Calculated properties

crystal, space group, case, method, remark, result
hexagonal WN(10-12) on an orthorhombic ZrPtGe(100) substrate, -, -, r²SCAN+rVV10, -, shortest interatomic distance across the interface 2.36 Å
epsilon-AuSn2, -, -, r2SCAN meta-GGA, -, mean Bader atomic volume of gold 25.2 Å^3; mean Bader atomic volume of tin 24.4 Å^3
Mn9Co4Po3, Cmmm, "double counting: fixed, kelvin: 600", r²SCAN+DMFT at 600 K with a fixed double counting, -, "percentage of magnetic-ion-derived states at the poorer edge of the DMFT gap Eg, reported as 0 if Eg is zero or set by a wide band 0.00 %"
La5CuZn4, P4/mmm, -, r2SCAN meta-GGA, -, cell volume per atom 26 Å^3/atom
Cs2Sn3Br8, C2/m, -, r²SCAN+rVV10, -, Vzz at the Cs nucleus 4.58 ×10²¹ V/m²; EFG asymmetry (Cs) 0.90; magnitude of CQ(Cs) 0.380 MHz; frequency of the uppermost Cs NQR line 0.074 MHz
Eu2Au6Al3, R-3c, -, r2SCAN meta-GGA, -, magnitude of CQ(Al) 4.75 MHz; frequency of the uppermost Al NQR line 1.35 MHz
LaPS4, P21/c, -, r²SCAN+rVV10, -, distance between the nearest phosphorus and sulfur atoms 2.00 Å; distance between the nearest lanthanum and sulfur atoms 2.87 Å
TiTaNbPd, F-43m, -, r2SCAN meta-GGA, -, unscreened free-carrier plasma energy ħω_p 3.46 eV; lowest plasmon energy ħω_pl 10.29 eV; percentage of solar radiation absorbed by an opaque slab 31 %; T_lum (film thickness 10 nm) 10 %; mean imaginary part of the interband dielectric function from 800 to 2500 nm 74
Y3PdZn, Fmmm, -, r2SCAN meta-GGA, -, cell volume per atom 24 Å^3/atom
C5H16CdCl2O9P2, P-1, -, r²SCAN+rVV10, -, ∂Eg/∂p -18.7 meV/GPa; calculated derivative of the band gap with respect to ln V 0.26 eV; calculated volume deformation potential of the minimum direct band gap 0.38 eV; bulk modulus B 13.7 GPa
NaCoO2, P4/nmm, -, DFT (PBEsol), not the ground state; doubtful: two programs disagree under PBEsol, softest optical mode frequency at q = 0 (negative if unstable) -168.3 cm⁻¹
Sc2MnNi2, Immm, -, MACE-MPA-0 (machine-learned potential), not the ground state, bulk elastic modulus 99 GPa
pyrite-type GeN2, Pa-3, "C atom occupying a N lattice site, at the chemical potentials of the host's decomposition phases", r²SCAN with HSE06 band edges, further charges may be stable, ΔHf (EF = E_VBM + Eg/2) 0.45 eV
Cs3CaCd2F9, P-3m1, -, r2SCAN meta-GGA, -, "Cs 5p PDOS per atom integrated over occupied states 5.9; cesium 5p band centre (filled states only, valence band top at zero) -4.87 eV; Cd 4d PDOS per atom integrated over occupied states 9.9; cadmium 4d band centre (filled states only, valence band top at zero) -4.85 eV; F 2p PDOS per atom integrated over occupied states 5.8; fluorine 2p band centre (filled states only, valence band top at zero) -1.34 eV"
La7GdO12(101) surface, I212121, "outermost layer La3GdO6, subsurface O, from the bulk band edges", HSE06 hybrid DFT, -, surface electron affinity (EA) 0.2 eV
In2Ga2PSb3, P3m1, +0.8% uniaxial strain along [0001], r²SCAN+rVV10, -, strain energy 0.628 meV atom⁻¹; uniaxial normal stress (compression negative) 0.850 GPa
KBiO2, C2/c, -, r2SCAN meta-GGA, -, energy above the ground-state hull 0.0 meV atom⁻¹; cohesive energy per atom 3.70 eV atom⁻¹; crystal density 6.08 g/cc; formation energy with SOC -1.406 eV atom⁻¹
AgICl, C2/m, -, r²SCAN+rVV10, -, bare plasma frequency ωpl 0.45 eV; Fermi-surface rms average of vF 1.38 ×10⁵ m/s; electrical resistivity times electron MFP 362 ×10⁻¹⁶ Ω m²; minimum plasma energy ħω_p 0.18 eV; maximum Drude plasma frequency 0.66 eV; resistivity–mean free path product along the best axis 186 ×10⁻¹⁶ Ω m²
amorphous In72Zn28 oxide, -, -, r²SCAN+rVV10, a learned potential made the glass; this method failed its lab check; its conductivities tend to be low, Allen-Feldman thermal conductivity at room temperature 0.801 W/mK; heat diffusivity at room temperature 0.314 mm²/s
1T-Sc2CCl2, -, -, r²SCAN+rVV10, -, bulk elastic modulus 49 GPa
ScPSe3S, P-1, interstitial H atom, DD-RSH-CAM, -, trap level Et − Ev (+/-) 1.66 eV; trap depth Ec − Et (+/-) 0.69 eV
Cu4BrCl5, Pmmn, -, r²SCAN shifted to the HSE06 gap, -, zero-frequency electronic refractive index 4.43; ε_inf 19.6; index of refraction at 589 nm 1.13; long-wavelength Δn 0.479; double refraction for 589 nm light 0.402; threshold energy for direct absorption of 1 per micrometer 0.39 eV
Rb2HfO2F2, I4/mmm, -, DD-RSH-CAM with spin-orbit coupling, -, offset of the lowest direct gap above the band gap calculated with DD-RSH-CAM 0.55 eV
Ca3GaSi3, Imm2, -, r2SCAN meta-GGA, -, Fermi-level density of states 0.37 per eV per atom
SrSc2F8, C2/m, "Sc on the Sr site, at the chemical potential limit most favorable to the defect", r²SCAN with HSE06 band edges, further charges may be stable, formation energy at the VBM for charge state +1 -5.22 eV; formation energy at the VBM for charge state 0 1.51 eV
Rh2PtZn, Cm, -, HSE06 hybrid DFT, -, calculated energy band gap 0.0 eV
Ca3ZnO4, I4/mmm, -, DFT (PBEsol), -, cell volume per atom 13 Å^3/atom
Ca3Au2Ga4, C2/m, -, r2SCAN meta-GGA, -, spectral width of the hyperbolic regime 0.00 eV; mean imaginary part of the interband dielectric function from 800 to 2500 nm 31
arsenene/Sb2Te2Se heterobilayer, -, -, r²SCAN+rVV10 with HSE06 band edges, this method failed a lab check: barrier for holes, valence band discontinuity ΔEv (positive if higher in Sb2Te2Se) 0.452 eV
TiRh5, Cmmm, -, PET-MAD-S 1.6 (machine-learned potential), -, softest optical mode frequency at q = 0 (negative if unstable) 130.7 cm⁻¹
LaScS3, Pnma, -, r2SCAN meta-GGA, -, constant-volume specific heat capacity at 298 K 0.408 J g⁻¹ K⁻¹
alpha-quartz SiO2, P3221, S atom occupying an O lattice site neighboring a Ga atom occupying a Si lattice site, HSE06 hybrid DFT, Ga_Si–S_O(+3) has rearranged away from the named sites; Ga_Si–S_O(+3) may not be converged, magnetic moment (q = +3) 0 μB